Task: estimate the r²SCAN result for Zn4PtY [Cmcm].
Answer: average Bader volume of Y 15.7 Å3, average Bader volume of Pt 23.1 Å3 and average Bader volume of Zn 16.5 Å3

Q: What does HSE06 give for Ba4BiTe2Cl [I4/mmm]?
A: The calculated electronic band gap is 0.99 eV.

Q: What does r²SCAN give for TaFe2Ru [F-43m]?
A: The L* is 79, the colour parameter a* is 3, the CIELAB b* is -3 and the CIE 1976 a,b chroma is 5.

Q: What does r²SCAN+U give for the (102) surface of BeGeN2 [I-42d]?
A: The surface energy is 2.44 J m⁻².